{"compound": "cubic gallium(III) arsenide", "system": "complex of tin incorporated on the gallium sublattice and hydrogen in an interstitial position", "method": "DFT-HSE06", "transition level above valence band (+2/0) [eV]": 0.44, "transition level below conduction band (+2/0) [eV]": 0.91}
{"compound": "orthorhombic AuNa2Sb", "space_group": "Cmcm", "system": "vacancy on the antimony sublattice", "method": "DD-RSH-CAM", "transition level above valence band (+1/0) [eV]": 0.80, "transition level below conduction band (+1/0) [eV]": 0.00}